{"formula": "SrGeS2", "sg": "Pm", "xc": "r²SCAN", "second-order elastic constant C46 [GPa]": -1.4}
{"formula": "LaNi4Ga", "sg": "Cmmm", "xc": "r²SCAN", "second-order elastic constant C11 [GPa]": 208, "second-order elastic constant C12 [GPa]": 92.7, "second-order elastic constant C13 [GPa]": 102, "second-order elastic constant C22 [GPa]": 215, "second-order elastic constant C23 [GPa]": 94.6, "second-order elastic constant C33 [GPa]": 251}
{"formula": "ordered MgTe0.5Se0.5", "sg": "Cm", "xc": "r2SCAN+rVV10", "second-order elastic constant C44 [GPa]": 19.5, "second-order elastic constant C55 [GPa]": 15.9, "second-order elastic constant C66 [GPa]": 11.4, "second-order elastic constant C15 [GPa]": 2.1, "second-order elastic constant C25 [GPa]": 5.0, "second-order elastic constant C35 [GPa]": -8.1}
{"formula": "strontium gadolinium oxide (Sr2GdO4)", "sg": "Pbam", "xc": "r²SCAN", "second-order elastic constant C11 [GPa]": 197, "second-order elastic constant C12 [GPa]": 64.5, "second-order elastic constant C13 [GPa]": 61.9, "second-order elastic constant C22 [GPa]": 118, "second-order elastic constant C23 [GPa]": 75.9, "second-order elastic constant C33 [GPa]": 183}